a LaTe(100)/LaS(100) junction was studied in r2SCAN+rVV10, where its work of separation equals 0.76 J/m², its shortest distance across equals 3.20 Å and its contact potential equals 0.77 eV.

Ag11V4O16 [P-1] was studied in r2SCAN, where its shear modulus equals 15 GPa and its Young's modulus equals 41 GPa.

Zr$_2$V$_3$Ru [P6$_3$/mmc] was studied in r2SCAN, where its interband ε2 (3 eV) equals 21 and its interband ε2 (5 eV) equals 11.

Within r2SCAN shifted to the HSE06 gap, KAm(SO$_4$)$_2$ [P-1] is found to have a refractive index at 589 nm (at 28° from b) of 1.65, a refractive index at 589 nm (at 50° from c) of 1.67 and a refractive index at 589 nm (at 39° from a) of 1.69.

CsAg$_3$Se$_2$ [C2/m] was studied in HSE06, where its calculated band gap equals 0.99 eV.

CaMg$_3$Se$_4$ [Cm] was studied in r2SCAN, where its lowest optical phonon at the zone centre (negative if imaginary) equals 43.94 cm⁻¹, its mean electronic relative permittivity equals 4.140 and its long-wavelength refractive index (mean over directions) equals 2.035.

Within r2SCAN, a (01-12)-oriented surface of Sr$_7$Nb$_6$O$_{21}$ [R-3] (SrO termination above Sr, 2 O (out of 3 O) and SrO$_2$ and, on the other side, O (out of 3 O) termination above Nb and 2 O) is found to have a mean surface energy of 1.28 J/m² and a mean tensile surface stress averaged over directions of 0.3 N/m.

Within r2SCAN+rVV10, Hg$_3$AsSe$_4$Br [P6$_3$mc] is found to have an energy above hull of 0.0 meV/atom, a cohesive energy of 2.25 eV/atom, a density of 7.22 g/cm³ and a formation energy with spin-orbit coupling of -0.305 eV/atom.

Ti$_5$Cr [Cmmm] was studied in AM05 (remark: doubtful: it includes the strain energy of another functional's geometry), where its formation energy equals 0.04 eV per atom.

Within r2SCAN, ordered Cd$_{0.2}$Zn$_{0.8}$Te$_{0.8}$S$_{0.2}$ [Imm2] is found to have a refractive indices for light polarised (along a) of 2.727, a refractive indices for light polarised (along b) of 2.703 and a refractive indices for light polarised (along c) of 2.728.

FeNi$_7$Pd$_2$ [P2/m] was studied in r2SCAN, where its electrons per atom (filled shells, Fe 3d) equals 6.6, its band centre from the Fermi level (filled shells, Fe 3d) equals -3.65 eV, its electrons per atom (filled shells, Ni 3d) equals 8.8, its band centre from the Fermi level (filled shells, Ni 3d) equals -2.20 eV, its electrons per atom (filled shells, Pd 4d) equals 9.4 and its band centre from the Fermi level (filled shells, Pd 4d) equals -3.19 eV.

KY$_2$CuBr$_8$ [P-1] was studied in HSE06, where its calculated least direct gap equals 3.43 eV and its calculated band gap with spin-orbit coupling equals 3.41 eV.